First-principles data

La6Th2O8Te5 [I4/mmm], face: (1 0 3) by r2SCAN -> percentage of total facet area from the dominant form in the equilibrium morphology 85 %, flatness of the Wulff construction 10.56, equilibrium crystal shape (ECS) elongation 1, contribution of {103} to the surface area of the equilibrium crystal shape (ECS) 0.0 %